First-principles data

crystal; space group; theory; α_dir(589 nm) [per μm]; ideal solar cell efficiency for a 0.5 μm thick absorber with direct absorption only [%]
C11H8N4; #11; r²SCAN+rVV10 shifted to the HSE06 gap; 0.00; 15.6
LiTaIrGa; F-43m; r²SCAN shifted to the HSE06 gap; 2.0; 13.0
BiHgBaK; #216; r²SCAN shifted to the HSE06 gap+SOC; 66; 24.0